DFT results

TaPbS2 (tantalum lead sulfide) in #194 | PBEsol | volume of the unit cell (Z = 2) 170.8 Å³
Cd1 Ge2 Ni1 O4 in #8 | rev-vdW-DF2 | cell volume 197.9 Å³ | number of formula units Z 2 | volume per atom 12.37 Å³
F5 Ge2 O1 in #12 | LDA | cell volume 351.8 Å³ | number of formula units Z 4
Pb2HfZrO6 (lead hafnium zirconium oxide) in #123 | PBE | conventional cell volume (10 atoms) 145.0 Å³
Zr2V2Si3 (zirconium vanadium silicide) in #12 | PET-OMAD-S (machine-learned potential) | cell volume V 217.6 Å³ | number of atoms in the cell 14
intermetallic YMgPd2 in #225 | r2SCAN | cell volume V 303.0 Å³ | number of atoms in the cell 16
B5 Ga2 N6 P1 in #160 | MS-B86bl | cell volume (hexagonal axes, 42 atoms) 349.7 Å³
Al1 B5 N5 P1 in #8 | PET-MAD-S 1.6+D3(BJ) (machine-learned potential) | cell volume 279.0 Å³ | number of atoms in the cell 24
Cl10 Mg1 O6 P4 in #2 | r2SCAN+rVV10 | volume of the unit cell 933.2 Å³ | number of atoms in the cell 42
Bi2HgO5 (bismuth mercury oxide) in #61 | r2SCAN | cell volume V 980.5 Å³ | number of atoms in the cell 64
alpha-CsCl in Pm-3m | PW91 | cell volume 73.27 Å³ | number of formula units Z 1 | volume per atom 36.63 Å³
Ru4NiAl5 in C2/m | HSE06 | volume of the conventional unit cell 257.1 Å³ | number of atoms in the cell 20 | volume per atom 12.85 Å³